Calculations on Nb3Cr3C (Fd-3m) with GGA-PBEsol yield a unit cell volume (Z = 16) of 1490 Å³.
Calculations on CsSc6Mg6B18 (P-62m) with r2SCAN+rVV10 yield a unit cell volume of 455.1 Å³, a number of formula units Z of 1 and a volume per atom of 14.68 Å³.
With GGA-PBEsol, we obtain for tetragonal BaMg2Pb2 (P4/nmm, #129) a unit cell volume (10 atoms) of 297.9 Å³ and a volume per atom of 29.79 Å³.
With MACE-MPA-0 (machine-learned potential), we obtain for tetragonal In2CdGeSe4 (I-42m, #121) a unit cell volume (16 atoms) of 446.4 Å³.
Calculations on monoclinic SrPbCdO2ICl (Cm, #8) with HISS+SOC yield a unit cell volume (14 atoms) of 343.2 Å³.
Calculations on tetragonal NaMnSe2 (I-4m2, #119) with HSE (remark: doubtful: it relaxed to a cell whose proportions differ from the given one's by over 8%) yield a unit cell volume (8 atoms) of 194.6 Å³.
With r²SCAN, we obtain for tetragonal TiNb2O6 (P42nm, #102) a unit cell volume of 204.3 Å³, a number of formula units Z of 2 and a volume per atom of 11.35 Å³.
With r2SCAN+rVV10, we obtain for tetragonal Al2PN (P-4m2, #115) a unit cell volume (Z = 1) of 58.79 Å³.